Task: estimate the r2SCAN+rVV10 result for a-In–Si–O (28.6 at.% In, 9.5 at.% Si and 61.9 at.% O) (remark: a learned potential made the glass).
Answer: mean Born charge (In) 3.25 e, mean Born charge (O) -2.01 e and mean Born charge (Si) 3.24 e

Q: What does r2SCAN+rVV10 give for a-Si–Ca–O–N (32.4 at.% Si, 5.3 at.% Ca, 46.7 at.% O and 15.6 at.% N) (remark: a learned potential made the glass)?
A: The mean Born charge (Ca) is 2.32 e, the mean Born charge (N) is -2.06 e, the mean Born charge (O) is -1.75 e and the mean Born charge (Si) is 3.14 e.

Task: estimate the r2SCAN+rVV10 result for a-La–Nb–Hf–O (12.8 at.% La, 11.4 at.% Nb, 9.4 at.% Hf and 66.4 at.% O) (remark: a learned potential made the glass).
Answer: mean Born charge (Hf) 4.92 e, mean Born charge (La) 4.37 e, mean Born charge (Nb) 5.68 e and mean Born charge (O) -2.50 e

Task: estimate the r2SCAN+rVV10 result for a-In–Hf–Sn–W–O (16.6 at.% In, 9.5 at.% Hf, 6.7 at.% Sn, 2.5 at.% W and 64.7 at.% O) (remark: a learned potential made the glass).
Answer: mean Born charge (Hf) 4.93 e, mean Born charge (In) 3.37 e, mean Born charge (O) -2.25 e, mean Born charge (Sn) 4.14 e and mean Born charge (W) 6.17 e

Task: estimate the r2SCAN+rVV10 result for a-In–Zn–O (29.4 at.% In, 13.2 at.% Zn and 57.4 at.% O) (remark: a learned potential made the glass).
Answer: mean Born charge (In) 3.24 e, mean Born charge (O) -2.16 e and mean Born charge (Zn) 2.14 e

Q: What does r2SCAN+rVV10 give for a-Ti–Ta–Al–O (17.3 at.% Ti, 9.8 at.% Ta, 5.5 at.% Al and 67.4 at.% O) (remark: a learned potential made the glass)?
A: The mean Born charge (Al) is 3.29 e, the mean Born charge (O) is -2.46 e, the mean Born charge (Ta) is 6.32 e and the mean Born charge (Ti) is 5.02 e.

Q: What does r2SCAN+rVV10 give for a-Si–Zr–O (25 at.% Si, 8.3 at.% Zr and 66.7 at.% O) (remark: a learned potential made the glass)?
A: The mean Born charge (O) is -1.81 e, the mean Born charge (Si) is 3.36 e and the mean Born charge (Zr) is 4.36 e.

Task: estimate the r2SCAN+rVV10 result for a-Ta–Si–O (27.3 at.% Ta, 1.4 at.% Si and 71.2 at.% O) (remark: a learned potential made the glass).
Answer: mean Born charge (O) -2.45 e, mean Born charge (Si) 4.15 e and mean Born charge (Ta) 6.19 e

Task: estimate the r2SCAN+rVV10 result for amorphous Si32Al28B20Zn20 oxide (remark: a learned potential made the glass).
Answer: mean Born charge (Al) 2.73 e, mean Born charge (B) 2.20 e, mean Born charge (O) -1.68 e, mean Born charge (Si) 3.15 e and mean Born charge (Zn) 2.02 e

Task: estimate the r2SCAN+rVV10 result for a-Si–O–N (42.4 at.% Si, 2.9 at.% O and 54.7 at.% N) (remark: a learned potential made the glass).
Answer: mean Born charge (N) -2.46 e, mean Born charge (O) -2.09 e and mean Born charge (Si) 3.31 e

Task: estimate the r2SCAN+rVV10 result for a-Hf–Zr–O (20.7 at.% Hf, 12.7 at.% Zr and 66.7 at.% O) (remark: a learned potential made the glass).
Answer: mean Born charge (Hf) 5.04 e, mean Born charge (O) -2.54 e and mean Born charge (Zr) 5.13 e

Task: estimate the r2SCAN+rVV10 result for a-SiN0.389 (density 2.377 g/cm³) (remark: a learned potential made the glass).
Answer: mean Born charge (N) -3.17 e and mean Born charge (Si) 1.23 e